DFT results

Task: estimate the DFT (r2SCAN) result for Al2Ge2Rb [I4/mmm, no. 139].
Answer: formation energy -0.18 eV atom⁻¹

Q: What does r2SCAN+U give for FeCrTeO6 [P42nm] (at 600 K)?
A: The median MFP of heat-carrying phonons is 40 nm, the median speed of heat-carrying phonons is 4.1 km s⁻¹ and the median lifetime of heat-carrying phonons is 7.7 ps.

Q: What does r2SCAN+rVV10 give for melt-quenched amorphous Si0.1As0.05Te0.5S0.35 (remark: a learned potential made the glass; the alloy has partly unmixed; this method failed its lab check; its conductivities tend to be low)?
A: The Allen–Feldman κ at 100 K is 0.125 W m⁻¹ K⁻¹, the Allen–Feldman κ at 150 K is 0.132 W m⁻¹ K⁻¹, the Allen–Feldman κ at 200 K is 0.134 W m⁻¹ K⁻¹, the Allen–Feldman κ at 250 K is 0.136 W m⁻¹ K⁻¹, the Allen–Feldman κ at 400 K is 0.138 W m⁻¹ K⁻¹ and the Allen–Feldman κ at 500 K is 0.138 W m⁻¹ K⁻¹.

Q: What does DFT (r2SCAN) give for CrNiRhPt [Pmmm]?
A: The computed bandgap energy is 0.00 eV.